First-principles data

Q: What does PBEsol+DMFT give for Co3CuAl2 in P3m1?
A: The linear specific heat coefficient γ is 43.206 mJ/(mol K²).

Q: What does PBEsol+DMFT give for Ca2Ti2As2OCl2 in I4/mmm ((001) biaxial strain, ε = +1.5%)?
A: The linear specific heat coefficient γ is 18.045 mJ/(mol K²).

Q: What does PET-MAD, harmonic, at constant volume, on a structure that the potential relaxed and DFT didn't give for K3Pb5ThF17 in Pm (element: F)?
A: The MLIP harmonic CV(298 K) is 603 J/(mol K).

Q: What does PBEsol+DMFT give for Ti3Co2Ga3 in P-62m?
A: The linear specific heat coefficient γ is 11.336 mJ/(mol K²).

Task: estimate the r²SCAN result for L10 PtZn in P4/mmm.
Answer: hull distance 0.0 meV/atom, cohesive energy Ec 4.21 eV per atom, DOS at the Fermi level 0.21 per eV per atom, unenhanced Sommerfeld coefficient γ 0.98 mJ/(mol K²), density ρ 15.29 g/cc and DFT+SOC formation energy -0.599 eV per atom

Q: What does r²SCAN give for Sr2Pd2Cu in Immm?
A: The hull distance is 0.0 meV/atom, the cohesive energy Ec is 3.62 eV per atom, the DOS at the Fermi level is 0.31 per eV per atom, the unenhanced Sommerfeld coefficient γ is 3.65 mJ/(mol K²) and the density ρ is 6.48 g/cc.

Q: What does r²SCAN+DMFT at 600 K with a fixed double counting give for Ho2NiSi in P2_1/m (remark: 4f levels left out)?
A: The proportion of states on the magnetic ions at the poorer edge of the DMFT band gap, defined as 0 if the gap is absent or set by a broad band is 0.00 % and the electronic heat capacity coefficient by DMFT is 3.80 mJ/(mol K²).

Task: estimate the r²SCAN result for Hf6AlSn2 in P-62m.
Answer: hull distance 17 meV/atom, cohesive energy Ec 5.74 eV per atom, DOS at the Fermi level 0.49 per eV per atom, unenhanced Sommerfeld coefficient γ 10.35 mJ/(mol K²), density ρ 11.45 g/cc and DFT+SOC formation energy -0.382 eV per atom

Task: estimate the r²SCAN+rVV10 result for K2LiInBi2 in Ibam.
Answer: vib. entropy (50 K) 52.8 J/(mol K), vib. entropy (100 K) 120.6 J/(mol K), vib. entropy (200 K) 210.6 J/(mol K), vib. entropy (298 K) 267.0 J/(mol K), vib. entropy (600 K) 370.2 J/(mol K) and vib. entropy (1000 K) 445.8 J/(mol K)

Q: What does r²SCAN give for Cs3MgH5 in I4/mcm?
A: The heat capacity Cv at 50 K is 72.0 J/(mol K), the heat capacity Cv at 100 K is 98.1 J/(mol K), the heat capacity Cv at 200 K is 133.2 J/(mol K), the heat capacity Cv at 298 K is 157.5 J/(mol K), the heat capacity Cv at 600 K is 196.2 J/(mol K) and the heat capacity Cv at 1000 K is 212.4 J/(mol K).

Task: estimate the r²SCAN result for LaRh2Cu3 in P6/mmm.
Answer: hull distance 79 meV/atom, cohesive energy Ec 4.70 eV per atom, DOS at the Fermi level 0.82 per eV per atom, unenhanced Sommerfeld coefficient γ 11.58 mJ/(mol K²) and density ρ 9.27 g/cc

Q: What does r²SCAN+U give for Mn2(SO4)(OH)2 in C2/c?
A: The vib. entropy (50 K) is 13 J/(mol K), the vib. entropy (100 K) is 50 J/(mol K), the vib. entropy (200 K) is 122 J/(mol K), the vib. entropy (298 K) is 184 J/(mol K), the vib. entropy (600 K) is 324 J/(mol K) and the vib. entropy (1000 K) is 446 J/(mol K).

Q: What does r²SCAN give for perovskite EuPdH3?
A: The hull distance is 0.0 meV/atom, the cohesive energy Ec is 3.25 eV per atom, the DOS at the Fermi level is 0.26 per eV per atom, the unenhanced Sommerfeld coefficient γ is 3.00 mJ/(mol K²) and the density ρ is 7.98 g/cc.

Task: estimate the r²SCAN result for HfTaMoIr in F-43m.
Answer: hull distance 23 meV/atom, cohesive energy Ec 7.38 eV per atom, DOS at the Fermi level 0.20 per eV per atom, unenhanced Sommerfeld coefficient γ 1.88 mJ/(mol K²), density ρ 16.01 g/cc and DFT+SOC formation energy -0.630 eV per atom

Task: estimate the PBEsol+DMFT result for Ru4IrCo in P3m1 (-1.6% uniaxial strain along [11-20]).
Answer: linear specific heat coefficient γ 23.676 mJ/(mol K²)

Task: estimate the r²SCAN result for Zr3IrGa3 in Cmcm.
Answer: hull distance 68 meV/atom, cohesive energy Ec 5.42 eV per atom, DOS at the Fermi level 0.56 per eV per atom, unenhanced Sommerfeld coefficient γ 9.17 mJ/(mol K²), density ρ 8.84 g/cc and DFT+SOC formation energy -0.749 eV per atom

Q: What does PET-OMat, harmonic, on a structure that the potential relaxed and DFT didn't give for CsMnIrH6 in P2_13?
A: The edge ratio ν_high/ν_low of the lowest-lying vibrational band gap predicted by an ML potential (1 for a gapless spectrum) is 1.32, the zero-point energy from a machine-learned potential is 138.5 meV/atom and the vibrational entropy at 298 K from a machine-learning potential is 166.5 J/(mol K).

Task: estimate the r²SCAN result for LaAlSi2 in Pnma.
Answer: hull distance 80 meV/atom, cohesive energy Ec 4.70 eV per atom, DOS at the Fermi level 0.43 per eV per atom, unenhanced Sommerfeld coefficient γ 4.04 mJ/(mol K²) and density ρ 4.52 g/cc

Q: What does PBEsol+DMFT give for PdCuSn in P4/nmm?
A: The linear specific heat coefficient γ is 3.183 mJ/(mol K²).

Task: estimate the r²SCAN+rVV10 result for a-Si86C14 (2.431 g/cm3) (remark: a learned potential made the glass).
Answer: phonon contribution to the entropy at 300 K 2.20 k_B per atom and zero-point vibrational energy (ZPVE) 68.0 meV/atom

Q: What does GGA-PBEsol give for Be2Cd2SeTe3 in Fmm2?
A: The lowest optical-branch frequency at the BZ center (negative for an imaginary mode) is 60.58 cm^-1, the average high-frequency dielectric constant is 8.108, the αV/3 (300 K) is 7.247 10⁻⁶/K, the Grüneisen parameter at 300 K is 0.792, the isobaric heat capacity at 300 K is 182.88 J/(mol K) and the S_298.15 is 289.12 J/(mol K).

Task: estimate the r²SCAN result for Mn4Pd5In in Pmmm.
Answer: hull distance 16 meV/atom, cohesive energy Ec 4.12 eV per atom, DOS at the Fermi level 0.21 per eV per atom, unenhanced Sommerfeld coefficient γ 5.1 mJ/(mol K²) and density ρ 9.41 g/cc

Task: estimate the PET-OMAD-S (machine-learned potential) result for chalcopyrite MgGeP2.
Answer: αV/3 (300 K) 3.950 10⁻⁶/K, Grüneisen parameter at 300 K 0.478, isobaric heat capacity at 300 K 87.52 J/(mol K) and S_298.15 105.96 J/(mol K)

Q: What does PET-MAD, harmonic, on a structure that the potential relaxed and DFT didn't give for Nb2MoTe4 in P6_3/m?
A: The edge ratio ν_high/ν_low of the lowest-lying vibrational band gap predicted by an ML potential (1 for a gapless spectrum) is 1.03, the zero-point energy from a machine-learned potential is 27.3 meV/atom and the vibrational entropy at 298 K from a machine-learning potential is 258.3 J/(mol K).

Q: What does r²SCAN give for Pd6AuZn2 in P4_2/mnm?
A: The hull distance is 24 meV/atom, the cohesive energy Ec is 3.76 eV per atom, the DOS at the Fermi level is 0.48 per eV per atom, the unenhanced Sommerfeld coefficient γ is 10.17 mJ/(mol K²), the density ρ is 11.99 g/cc and the DFT+SOC formation energy is -0.323 eV per atom.

Task: estimate the r²SCAN+rVV10 result for CaPdSb2 in Cmcm.
Answer: hull distance 98 meV/atom, cohesive energy Ec 3.75 eV per atom, DOS at the Fermi level 0.35 per eV per atom, unenhanced Sommerfeld coefficient γ 3.28 mJ/(mol K²), density ρ 6.45 g/cc and DFT+SOC formation energy -0.684 eV per atom

Q: What does PBEsol+DMFT give for Zr4Ir2Co in R-3m?
A: The linear specific heat coefficient γ is 27.510 mJ/(mol K²).

Q: What does r²SCAN+rVV10 give for a-As36Se31S33 (remark: a learned potential made the glass)?
A: The phonon contribution to the entropy at 300 K is 4.55 k_B per atom and the zero-point vibrational energy (ZPVE) is 32.1 meV/atom.

Q: What does r²SCAN give for MoNi3Pt3 in P63/m?
A: The hull distance is 118 meV/atom, the cohesive energy Ec is 5.33 eV per atom, the DOS at the Fermi level is 0.72 per eV per atom, the unenhanced Sommerfeld coefficient γ is 11.90 mJ/(mol K²), the density ρ is 15.29 g/cc and the DFT+SOC formation energy is -0.096 eV per atom.

Task: estimate the r²SCAN result for GdPtSb in F-43m.
Answer: vib. entropy (50 K) 18.0 J/(mol K), vib. entropy (100 K) 51.6 J/(mol K), vib. entropy (200 K) 97.5 J/(mol K), vib. entropy (298 K) 126.0 J/(mol K), vib. entropy (600 K) 177.6 J/(mol K) and vib. entropy (1000 K) 215.7 J/(mol K)

Q: What does PBEsol+DMFT give for Ta3NbW2C3 in P3m1 (25% unlike-species pairs, P3m1 ordering)?
A: The linear specific heat coefficient γ is 8.298 mJ/(mol K²).

Task: estimate the PBEsol+DMFT result for RhCo2 in P4/nmm.
Answer: linear specific heat coefficient γ 40.50 mJ/(mol K²)